According to optB88-vdW, Ba3Cr2S6 in I4/mmm, tetragonal (remark: another spin order may be lower) has a magnetic moment of 5.99 μB per formula unit.

According to HSEsol, Cd11Zn4PtTe16 in I-42m has a magnetic moment of 0.00 μB per formula unit.

According to PBE0, AlB2-type vanadium diboride has a magnetic moment of 0.00 μB per formula unit.

According to optPBE-vdW, Mo5CoPd3Pt in Pmm2, orthorhombic has a magnetic moment of 0.40 μB per formula unit.

At the r²SCAN level, GdNi4Au in F-43m shows a magnetic moment of 5.6 μB per formula unit.

At the rVV10 level, 2H-vanadium(IV) telluride in P63/mmc, hexagonal (remark: other calculations of this phase find no net moment) shows a magnetic moment of 0.94 μB per formula unit.

At the r2SCAN+rVV10 level, Rb2GeS3 in C2/m shows a magnetic moment of 0.00 μB per formula unit.

At the GGA-PBE level, FeRhAsBi in P3m1, trigonal (remark: not the ground state) shows a magnetic moment of 1.99 μB per formula unit.